Simulation summary

Crystal; Symmetry; System; Theory; Remark; Result
CsLiTlCl3; P2_1/m, #11; -; r²SCAN+rVV10; -; mean electron mass 1.00 m_e
Cu2Au2Ga; C2/c, #15; -; DFT (r2SCAN); -; "interband ε2 (3 eV) 8.4; interband ε2 (5 eV) 5.4"
MgCrF5; C2/c, #15; -; r²SCAN+U; -; "hole mass (at 2° from the normal to the bc plane) 5.2 m_e; hole mass (along b) 6.9 m_e; hole mass (at 2° from c) 13 m_e"
Fr3Bi2Cl9; P-3m1, #164; -; r²SCAN+rVV10; -; "energy above hull 0.0 meV/atom; density 4.94 g/cm³; formation energy with spin-orbit coupling -1.714 eV/atom"
Zn3BeSe4; P-43m, #215; Zn-on-Be antisite, optimal growth conditions for forming the defect; r²SCAN with HSE06 band edges; -; formation energy with Fermi level at valence band top (charge 0) -0.10 eV
Rh3GeBi; P-6m2; -; r²SCAN+rVV10; -; net moment 0.0 μB/atom
Ba2Mg5Zn3; Ibam, #72; -; DFT (r2SCAN); -; "states at the Fermi level per eV per atom of its element (Ba 5d) 1.24; states at the Fermi level per eV per atom of its element (Zn 3d) 0.004"
SrCaZn2F8; I-4, #82; -; DFT (r2SCAN); -; isochoric specific heat at 298 K 0.636 J/(g K)
Fe5Co2; P-1, #2; -; DFT (r2SCAN); -; "elastic constant (C44) 119 GPa; elastic constant (C55) 89.0 GPa; elastic constant (C66) 90.9 GPa; elastic constant (C14) 2.0 GPa; elastic constant (C15) -3.0 GPa; elastic constant (C16) 1.8 GPa"
VIr4Ga3; I4/mmm, #139; -; DFT (r2SCAN); -; volume 14 Å³/atom
CaAg2CuF6; P2_1/c, #14; -; DFT (r2SCAN); -; energy of formation -2.2 eV/atom
hcp Fe; P63/mmc; -; DFT (r2SCAN); -; "absorption of a small sphere in water (400 to 700 nm) 14 μm²/μm³; absorption of a small sphere in water (700 to 1350 nm) 6.4 μm²/μm³"
Pd3Zn2Al2; R-3m; (0001) surface, 20.4 Å film; DFT (PBEsol); -; work function 4.4 eV
Ru2RhCo; P2/m, #10; -; DFT (PBEsol); doubtful: the average over energy may be far from the value at the Fermi level itself, and can even change the other way; density of states within about 0.2 eV of the Fermi level 1.171 states/eV per atom
Sr2RuGa2; C2/m, #12; -; DFT (r2SCAN); -; "field gradient Vzz (Ru) -3.06 ×10²¹ V/m²; field gradient's asymmetry (Ru) 0.06; quadrupole coupling size (Ru) 34.1 MHz; highest NQR line (Ru) 10.2 MHz"
Mg3ZnO4; Imm2; -; DFT (PBEsol); -; lowest optical phonon at the zone centre (negative if imaginary) 169.2 cm⁻¹